First-principles data

Li6CuO2(O2)4 [Cm] was studied in DFT (PBE), where its total magnetic moment equals 0.92 μB per formula unit.
Within r2SCAN+rVV10, Ba2 Bi1 Sb2 [Immm, no. 71] is found to have a total magnetic moment of 0.00 μB per formula unit.
Ba2 Mn3 O10 Sr2 [I4/mmm, no. 139] was studied in r2SCAN meta-GGA (remark: another spin order may be lower), where its total magnetic moment equals 9.38 μB per formula unit.
Ba1 Cu1 Sc1 Te3 [Cmcm, no. 63] was studied in HSE06+D3, where its total magnetic moment equals 0.00 μB per formula unit.
Al3 Sb1 Te3 [R3m, no. 160] was studied in r2SCAN+rVV10, where its total magnetic moment equals 0.00 μB per formula unit.
Np2Cl8F [P-1] was studied in r2SCAN+rVV10, where its total magnetic moment equals 5.00 μB per formula unit.
Within r2SCAN meta-GGA, Bi2O3 [P-421c] is found to have a total magnetic moment of 0.00 μB per formula unit.
hexagonal MnCoGe [P63/mmc] was studied in WC, where its total magnetic moment equals 3.23 μB per formula unit.
Within r2SCAN meta-GGA, I6 Ta1 V1 [R3, no. 146] (remark: the magnetic order is undecided) is found to have a total magnetic moment of 4.0 μB per formula unit.
Ca2 Fe1 O6 Ti1 [P4/mmm, no. 123] was studied in HSE06 hybrid DFT (remark: another spin order may be lower), where its total magnetic moment equals 4.0 μB per formula unit.
GdIr3C [Pm-3m] was studied in r2SCAN meta-GGA (remark: another spin order may be lower), where its total magnetic moment equals 6.98 μB per formula unit.
Within r2SCAN meta-GGA, B1 Fe1 V1 [P-62m, no. 189] is found to have a total magnetic moment of 0.00 μB per formula unit.
cubic SrSnO3 [Pm-3m] was studied in HSE06 hybrid DFT, where its total magnetic moment equals 0.00 μB per formula unit.
Al1 Co8 Fe4 Si3 [Pm-3m, no. 221] was studied in r2SCAN-L (remark: another spin order may be lower), where its total magnetic moment equals 22.58 μB per formula unit.
NaLi3Pt2 [P-6m2] was studied in r2SCAN+rVV10, where its total magnetic moment equals 0.00 μB per formula unit.
Li1 N2 Nb1 [P3, no. 143] was studied in r2SCAN meta-GGA, where its total magnetic moment equals 0.00 μB per formula unit.